Q: What does PBEsol give for GaY3Te2 (#12)?
A: The volume of the conventional unit cell is 652.8 Å³ and the number of atoms in the cell is 24.

Q: What does r2SCAN give for ZrCr4P2 (P42/mnm)?
A: The volume of the conventional unit cell (14 atoms) is 189.8 Å³.

Q: What does LDA give for AlB2-type YB2 (#191)?
A: The volume of the conventional unit cell is 34.61 Å³ and the number of atoms in the cell is 3.

Task: estimate the r2SCAN result for 2H-YCuO2 (P63/mmc).
Answer: volume of the conventional unit cell 122.5 Å³, number of formula units Z 2 and volume per atom 15.31 Å³

Task: estimate the PBEsol result for tetragonal TiBaO3 (#99).
Answer: volume of the conventional unit cell (5 atoms) 63.28 Å³

Q: What does GFN1-xTB (tight binding) give for Ga5P2As3 (#44)?
A: The volume of the conventional unit cell is 466.7 Å³, the number of formula units Z is 2 and the volume per atom is 23.33 Å³.

Q: What does PBE give for GdCs5O4 (#82)?
A: The volume of the conventional unit cell (Z = 2) is 599.8 Å³.

Task: estimate the MACE-MPA-0 (machine-learned potential) result for Be2SeTe (#115).
Answer: volume of the conventional unit cell 81.20 Å³ and number of formula units Z 1

Task: estimate the r2SCAN result for Si3Ge2Sn (#8).
Answer: volume of the conventional unit cell (24 atoms) 556.3 Å³ and volume per atom 23.18 Å³

Q: What does r2SCAN give for Zr5YGeN2Te (#59)?
A: The volume of the conventional unit cell is 363.2 Å³ and the number of formula units Z is 2.

Task: estimate the Stillinger-Weber (force field) result for Zn3HgS2Te2 (#156).
Answer: volume of the conventional unit cell 201.1 Å³ and number of formula units Z 1

Q: What does r2SCAN give for FeLiO2 (#92)?
A: The volume of the conventional unit cell (16 atoms) is 182.2 Å³.